Computed values

r2SCAN+rVV10 run on BeCd2O3 (beryllium cadmium oxide) (Imm2) finished: volume of the conventional unit cell (Z = 2) = 146.4 Å³